Simulation summary

With HSE06, we obtain for gold(III) fluoride [P6_322] a volume of the unit cell (8 atoms) of 118.6 Å³ and a volume per atom of 14.82 Å³.
With MACE-MPA-0+D3(BJ) (machine-learned potential), we obtain for barium aluminum tantalate [Fm-3m] a volume of the unit cell of 511.5 Å³ and a number of formula units Z of 4.
With r2SCAN, we obtain for W2AlGaS8 [Cm] a volume of the unit cell (24 atoms) of 459.6 Å³.
With r2SCAN, we obtain for Ni18GaO38 [R-3] a volume of the unit cell (hexagonal axes) of 1749 Å³ and a number of atoms in the cell of 171.
With PBEsol, we obtain for La2Pd2Ge [Immm] a volume of the unit cell of 219.1 Å³ and a number of formula units Z of 2.
With rev-vdW-DF2, we obtain for SrAg2GaAl [Imm2] a volume of the unit cell of 220.3 Å³ and a number of formula units Z of 2.
Calculations on KAgO [R3m] with PBE yield a volume of the unit cell (hexagonal axes, Z = 12) of 738.2 Å³ and a volume per atom of 20.51 Å³.
With r2SCAN, we obtain for Cs3ZnBr5 [I4/mcm] a volume of the unit cell (Z = 4) of 1429 Å³.
With PET-MAD-S 1.6 (machine-learned potential), we obtain for CsBe2BO3F2 [R32] a volume of the unit cell (hexagonal axes) of 366.4 Å³ and a number of formula units Z of 3.
With r²SCAN+rVV10, we obtain for C5H12AlN [P21/c] a volume of the unit cell of 649.8 Å³ and a number of atoms in the cell of 76.
With HSE06, we obtain for MgZnSe2 [Aem2] a volume of the unit cell of 789.5 Å³ and a number of formula units Z of 8.
Calculations on In2Ga5PSb6 [R3m] with PBEsol yield a volume of the unit cell (hexagonal axes, 42 atoms) of 1218 Å³.
Calculations on PtAu3 [P4/mmm] with r2SCAN yield a volume of the unit cell (Z = 1) of 67.81 Å³ and a volume per atom of 16.95 Å³.
Calculations on Ga4Al2As3Bi3 [P3m1] with PBEsol yield a volume of the unit cell of 325.3 Å³, a number of formula units Z of 1 and a volume per atom of 27.11 Å³.
Calculations on rhombohedral potassium niobate with vdW-DF2 yield a volume of the unit cell (hexagonal axes, 15 atoms) of 210.2 Å³ and a volume per atom of 14.01 Å³.
With SevenNet-l3i5 (machine-learned potential), we obtain for Ta2NbCN2 [Cm] a volume of the unit cell (24 atoms) of 270.3 Å³.
With HSEsol, we obtain for CsLuSiS4 [P2_1] a volume of the unit cell (14 atoms) of 360.5 Å³.
Calculations on Ge2V3C3Sn2 [P3m1] with MACE-MPA-0 (machine-learned potential) yield a volume of the unit cell of 164.6 Å³, a number of atoms in the cell of 10 and a volume per atom of 16.46 Å³.
With r²SCAN+rVV10, we obtain for Ru2Co [P-62m] a volume of the unit cell of 74.01 Å³, a number of atoms in the cell of 6 and a volume per atom of 12.34 Å³.
Calculations on HS [F-43m] with LDA yield a volume of the unit cell (8 atoms) of 80.16 Å³.
With SevenNet-0 (machine-learned potential), we obtain for AuIn2 [I4/mmm] a volume of the unit cell of 140.1 Å³ and a number of atoms in the cell of 6.
Calculations on Mg2Ir3PtSn4 [P-4m2] with r2SCAN yield a volume of the unit cell of 204.1 Å³, a number of atoms in the cell of 10 and a volume per atom of 20.41 Å³.
Calculations on Ho2(SO4)3 [P2/c] with r²SCAN+rVV10 yield a volume of the unit cell (Z = 2) of 436.9 Å³.
Calculations on Zr4RuRh3 [Amm2] with r²SCAN+rVV10 yield a volume of the unit cell of 283.9 Å³ and a number of atoms in the cell of 16.
With r²SCAN+rVV10, we obtain for Ba3In2As4 [C2/c] a volume of the unit cell of 1154 Å³ and a number of atoms in the cell of 36.
With r2SCAN, we obtain for ScPd2Al2 [C2/m] a volume of the unit cell (Z = 2) of 168.1 Å³ and a volume per atom of 16.81 Å³.
Calculations on alpha-tin monoxide with HSE06+D3 yield a volume of the unit cell of 65.72 Å³ and a number of formula units Z of 2.
With LDA, we obtain for Ba2ScTaO6 [P4/mmm] a volume of the unit cell of 134.3 Å³, a number of atoms in the cell of 10 and a volume per atom of 13.43 Å³.
Calculations on Cd12Zn3PdTe16 [I-42m] with r²SCAN+rVV10 yield a volume of the unit cell of 2091 Å³ and a number of formula units Z of 2.
Calculations on kesterite CZTS with r2SCAN yield a volume of the unit cell (Z = 2) of 317.0 Å³ and a volume per atom of 19.81 Å³.
Calculations on Au3VSSe3 [R3m] with PET-OMat-S+D3(BJ) (machine-learned potential) yield a volume of the unit cell (hexagonal axes) of 621.5 Å³, a number of formula units Z of 3 and a volume per atom of 25.90 Å³.
Calculations on Mg6CdIn [P-6m2] with r2SCAN yield a volume of the unit cell of 174.4 Å³ and a number of formula units Z of 1.